DFT results

PET-OMat-S (machine-learned potential) run on Ti2Co3NiSi3Ge in #1 finished: cell volume V (10 atoms) = 131.6 Å³